DFT results

When O4PtV (space group I41md) (temperature: 300, mass of: Pt, mass: 50.9) is calculated with Boltzmann equation in r²SCAN+U, with Pt's mass set to 50.9, the mean width of the phonons, as a share of their frequency, at 300 K by the Boltzmann equation in r2SCAN+U, with one element's mass changed is 0.98 %, the share of the lattice thermal conductivity that is tunnelling between modes at 300 K by the Boltzmann equation in r2SCAN+U, with one element's mass changed is 2.00 %, the share of the heat-carrying phonons' scattering that is by four-phonon collisions at 300 K by the Boltzmann equation in r2SCAN+U, with one element's mass changed is 4.3 % and the free path beyond which half of the heat is carried at 300 K by the Boltzmann equation in r2SCAN+U, with one element's mass changed is 81.3 nm.